First-principles data

Compound  Space group  Functional  Formation energy [eV/atom]  measured
ScHCl  R-3m, no. 166  r²SCAN  -1.6  -
TiScO3  Pnma, no. 62  r2SCAN+U  -3.5  -
Co2Ni2O5  C2/m, no. 12  r2SCAN+U  -1.1  -
CuRuTi2  P4/mmm, no. 123  GGA-PBEsol  -0.4  -
ZnTcZr  Cmcm, no. 63  GGA-PBE  -0.1  -
UCuAs2  P4/nmm  r²SCAN  -0.7  -
CuAl  P4/mmm  GGA-PBEsol  -0.2  CuAl (C2/m): formation enthalpy -9.8 kcal/mol, or -0.212 eV/atom (298 K)
TaHf2C2N  P-3m1, no. 164  PET-OMAD-S (machine-learned potential)  -1.3  -